DFT results

formula, space group, case, theory, remark, result, observed
Ba2TaN3, Cmcm, -, HSE06 hybrid DFT, -, theoretical energy band gap 2.4 eV, -
Sc2Fe3Al, P63/mmc, -, PBEsol+DMFT, -, largest local d moment surviving at long times in the paramagnet 0.954 Bohr magnetons; max. instantaneous d moment 1.980 Bohr magnetons; quasiparticle mass enhancement 2.371, -
Sr2EuCu2GaO7, Ima2, -, r²SCAN+U, -, mean Bader basin volume V_Bader of Sr 16.4 Å^3; mean Bader basin volume V_Bader of Eu 14.2 Å^3; mean Bader basin volume V_Bader of Cu 9.8 Å^3; mean Bader basin volume V_Bader of Ga 9.6 Å^3; mean Bader basin volume V_Bader of O 13.5 Å^3, -
YScIn2N4, P2/m, -, mBJ, doubtful, directionally averaged hole effective mass (harmonic mean) 0.508 m₀, -
Ag2BeGeS4, I-4, -, r2SCAN meta-GGA, -, clamped-ion dielectric permittivity ε(∞) 6.46; ionic contribution to the dielectric constant 2.62; n 2.54; n_max − n_min 0.074; reflectance R (hν < Eg) 0.189; electronic polarizability 24.3 Å³ per formula unit, -
Ag3VS4, Pmn21, -, r²SCAN+rVV10, -, magnetic moment per atom 0.0 μB/atom, -
Hf2ZrInC, P4/mmm, on the lattice of Hf2TiInC, DFT (PBEsol), -, DOS within ~0.2 eV of EF 0.505 states/eV per atom; direction-averaged Drude plasma frequency 3.503 eV; intraband plasma frequency ωp (E ∥ ab) 3.814 eV; Drude plasma energy ħω_p along the c axis 2.777 eV; (ρλ)_avg over directions 16.40 10⁻¹⁶ Ω m²; (ρλ)_ab 13.86 10⁻¹⁶ Ω m², -
ZrNbAl6, C2/m, -, r2SCAN meta-GGA, -, EPC constant λ 0.186; electronic mean free path at T = 300 K 14.07 nm, -
In4GaAs5, Imm2, "-3% uniaxial strain along [100], other dimensions held", HSE06 hybrid DFT, -, theoretical lowest direct band-gap energy E_dir 0.530 eV, "Ga0.2In0.8As (alloy, F-43m): band gap 0.51 eV (film, 300 K, direct, epitaxial single crystal on (100) GaAs, n = 1e17 to 1e18 cm-3, electroreflectance)"
C4H8K2N4NiO10, P21/c, -, r²SCAN+U+rVV10, -, B0 29 GPa, -
CuNb4C2S4, P3m1, -, r²SCAN+rVV10, -, unscreened free-electron (Drude) plasma energy 3.46 eV; lowest principal unscreened plasma frequency 0.73 eV; energy of the lowest plasmon mode 21.89 eV; total solar absorptance of an opaque surface 54 %; visible light transmission (VLT) through a 10 nm film 34 %; hyperbolic bandwidth 0.25 eV, -
U3Ni4Si4, Immm, -, r2SCAN meta-GGA, -, density of states at the Fermi level 0.99 per eV per atom, -
Ba4Sn3O10, I4/mmm, "K-for-Ba substitution, site 4e at 0 0 0.3", r²SCAN with HSE06 band edges, -, luminescence band width at 300 K for capture of an electron by the defect with charge 0 0.56 eV, -
Na4MgF6, R-3c, -, r2SCAN meta-GGA, -, ΔEf -3.2 eV atom⁻¹, -
PtGeTe, P213, -, r2SCAN meta-GGA, -, me* 0.82 m₀, -
Ba2Ag3Al5, Ibam, -, r2SCAN meta-GGA, -, Vzz(Ba) 2.81 ×10²¹ V/m²; Ba quadrupolar asymmetry parameter ηQ 0.03; Ba quadrupolar coupling constant CQ (absolute value) 16.1 MHz; max. NQR freq. (Ba) 8.03 MHz, -